* tetragonal copper iron diselenide (P-42m): r²SCAN total magnetic moment 0.00 μB per formula unit
* triclinic MgNi3B4O10 (P1): r²SCAN+U total magnetic moment 0.00 μB per formula unit
* orthorhombic Sn3Te2Se (Pnma): r²SCAN+rVV10 total magnetic moment 0.00 μB per formula unit
* B2 MgDy: r²SCAN (remark: other calculations of this phase find no net moment) total magnetic moment 5.00 μB per formula unit
* triclinic Na7Nb2O9 (P-1): r²SCAN (remark: the magnetic order is undecided) total magnetic moment 1.00 μB per formula unit
* D019 Ti3Sn: r²SCAN total magnetic moment 0.00 μB per formula unit
* MgPd3O7 (R-3): r²SCAN+rVV10 total magnetic moment 0.00 μB per formula unit
* monoclinic zirconium orthosilicate (P2/c): r²SCAN total magnetic moment 0.00 μB per formula unit
* orthorhombic Ba3Bi5 (Fdd2): r²SCAN+rVV10 total magnetic moment 0.00 μB per formula unit
* monoclinic RbSrMnI5 (C2/c): r²SCAN+U+rVV10 total magnetic moment 0.00 μB per formula unit
* cubic CuGa5O8 (F-43m): PBEsol+D3(BJ) total magnetic moment 0.21 μB per formula unit
* rhombohedral FeCoRuGe (R3m): r²SCAN (remark: another spin order may be lower) total magnetic moment 5.0 μB per formula unit
* orthorhombic LiB3C (Pnma): r²SCAN total magnetic moment 0.00 μB per formula unit
* Y2MnS4 (Fd-3m): r²SCAN total magnetic moment 0.00 μB per formula unit
* Mn4RhS8 (C2/m): r²SCAN total magnetic moment 0.00 μB per formula unit
* elpasolite Cs2NaInF6: r²SCAN total magnetic moment 0.00 μB per formula unit
* hexagonal V3Re4N6 (P-6m2): r²SCAN total magnetic moment 0.00 μB per formula unit
* orthorhombic TaVO5 (Pnma): r²SCAN+U+rVV10 total magnetic moment 0.00 μB per formula unit
* cubic Ra2PdAmO6 (Fm-3m): r²SCAN total magnetic moment 5.0 μB per formula unit
* tetragonal Ti2CuAl (P4/mmm): r²SCAN total magnetic moment 0.00 μB per formula unit
* orthorhombic RbBaPS4 (Pnma): HSE total magnetic moment 0.00 μB per formula unit
* trigonal NiPo2 (P-3m1): r²SCAN+rVV10 total magnetic moment 0.00 μB per formula unit
* RbSrAlF6 (P3m1): HSE total magnetic moment 0.00 μB per formula unit
* cubic Al7Si (Fm-3m): r²SCAN total magnetic moment 0.00 μB per formula unit